Simulation summary

Compound  Symmetry  Functional  Remark  Lowest singlet exciton binding energy based on G0W0 quasiparticle energies [eV]
MgZnS2  P-4m2  the Wannier-Mott model (on r2SCAN's masses and permittivity)  by the Wannier-Mott model  0.1087